an estimate of Ce³⁺'s light (r2SCAN+U ΔSCF and a learned potential's force constants, scaled to measurement) gives BaGa$_2$I$_6$ in P4$_2$/m, No. 84 an estimated Ce³⁺ 5d–4f photoluminescence (PL) energy of 3.07 eV. r2SCAN gives monoclinic AlNbO4 in C2/m an energy spacing of the two uppermost valence bands of 0.01 eV. r2SCAN+rVV10 predicts that BiIS in P3m1, No. 156 has a magnetization M of 0.0 μB/atom. r2SCAN+rVV10 gives AsCa$_2$CdP in Cmc2$_1$, No. 36 a mean Bader effective charge Q$_B$ of Ca of 1.43 e, a mean Bader effective charge Q$_B$ of Cd of 0.29 e, a mean Bader effective charge Q$_B$ of As of -1.60 e and a mean Bader effective charge Q$_B$ of P of -1.56 e. r2SCAN gives Ga$_4$La$_2$NiZn$_3$ in P-4m2, No. 115 a 3d orbital population per Zn atom (occupied states) of 9.9, a DOS-weighted average of E − E$_F$ over occupied Zn 3d states of -7.55 eV, a 4s orbital population per Ga atom (occupied states) of 1.3, a DOS-weighted average of E − E$_F$ over occupied Ga 4s states of -6.41 eV, a 4p orbital population per Ga atom (occupied states) of 2.6 and a DOS-weighted average of E − E$_F$ over occupied Ga 4p states of -2.62 eV. r2SCAN+U+rVV10 shifted to the HSE06 gap predicts that Cl$_4$OTlW in C2/m, No. 12 has a calculated absorption onset energy minus bandgap of 1.59 eV, an energy at which direct absorption first reaches 10 per micrometre of 2.56 eV, an α at 589 nm (direct transitions only) of 0.60 per μm and an ideal solar cell efficiency η (thickness L = 0.5 μm, direct absorption) of 10.3 %. r2SCAN gives AuScZn$_2$ in Fm-3m, No. 225 a CIE 1976 lightness of 77, a redness (a*) of 1, a yellowness (b*) of 16 and a chroma in the CIE L*a*b* colour space of 16. r2SCAN + SOC predicts that BaS$_3$ in P2$_1$2$_1$2, No. 18 (remark: The undoped crystal's own electrons and holes change the coefficient by 10 μV/K or more up to 10¹⁸ per cm³ at 900 K, and the second set's often at heavier doping and lower temperature too. Those values hang on the gap, and on giving electrons and holes the same relaxation time. r2SCAN usually makes a gap too narrow. HSE06 gives these bands a gap of 1.98 eV) has an intrinsic thermopower at 900 K with a scattering rate proportional to the density of states of -712 uV/K. r2SCAN+rVV10 predicts that a film of monoclinic La$_2$SiO$_5$(100) on tetragonal Ba$_2$OTe(001) has a work of separation per unit area of 0.886 J/m2, a minimum atom–atom distance between film and substrate of 2.89 angstrom and an interface dipole potential of -0.823 eV. r2SCAN+rVV10 predicts that the (010) surface of Ca(H2SO4)2(HSO4)2 in P-1 (ending in 2 H (out of H2O2) over 2 O (out of H2O2) and O, from the bulk band edges) has a surface electron affinity of 2.1 eV. r2SCAN gives a neutral Pt vacancy in Ni7PtSi8 in P-1 (Pt-rich) an E$_f$ of 2.6 eV. r2SCAN gives F$_6$InRh in R-3, No. 148 an electron Fröhlich parameter α$_e$ of 4.04, a polaron binding energy E$_{pol}$ (electron) of 220 meV, an electron-polaron mass m$_{pol}$ of 6.2 m0, a hole Fröhlich parameter α$_h$ of 7.45 and an average ħω_LO of 51 meV.